Simulation summary

compound & symmetry & functional & result \\
\hline
L12 Pt$_{3}$Mn & Pm$\bar{3}$m, #221 & LDA & unit cell volume 56.58 Å³; number of formula units Z 1; volume per atom 14.15 Å³ \\
ScZr$_{2}$Co & Pnma, #62 & MACE-MPA-0 (machine-learned potential) & unit cell volume 324.0 Å³; number of formula units Z 4 \\
LiAgGe & P6$_{3}$/mmc, #194 & PBEsol & unit cell volume 98.28 Å³; number of formula units Z 2; volume per atom 16.38 Å³ \\
Li$_{2}$PdO$_{3}$ & C2/m, #12 & HSE06 & unit cell volume 214.1 Å³; number of formula units Z 4 \\
La3Mn2PN4 & P4/mmm & r2SCAN & unit cell volume 157.5 Å³; number of atoms in the cell 10 \\
LiReC & F-43m & r2SCAN & unit cell volume (12 atoms) 118.6 Å³ \\
CdAlBiTe & R3m, #160 & r2SCAN & unit cell volume (hexagonal axes) 401.9 Å³; number of atoms in the cell 12 \\
KGaHF$_{3}$ & P4bm, #100 & r2SCAN+rVV10 & unit cell volume (12 atoms) 167.9 Å³ \\
MgCd2MnTe4 & Pnma & r2SCAN+rVV10 & unit cell volume (32 atoms) 1076 Å³; volume per atom 33.61 Å³ \\
TiTaFePt & F-43m & EAM (force field) & unit cell volume 244.0 Å³; number of formula units Z 4 \\
Ag$_{4}$Al$_{3}$ & Immm, #71 & HISS & unit cell volume 231.7 Å³; number of atoms in the cell 14 \\
HfSnO$_{4}$ & I4$_{1}$/a, #88 & r2SCAN & unit cell volume (Z = 4) 271.6 Å³; volume per atom 11.32 Å³ \\
Ni$_{4}$Cu$_{4}$Zn & I4/mmm, #139 & r2SCAN & unit cell volume 199.1 Å³; number of formula units Z 2 \\
L10 FePt & - & PET-OMat-S (machine-learned potential) & unit cell volume (2 atoms) 26.02 Å³ \\
TiTeSe$_{2}$ & Pm, #6 & rev-vdW-DF2 & unit cell volume (8 atoms) 184.4 Å³ \\
AgAu2TaTe4 & P-42c & r2SCAN+rVV10 & unit cell volume 488.5 Å³; number of formula units Z 2 \\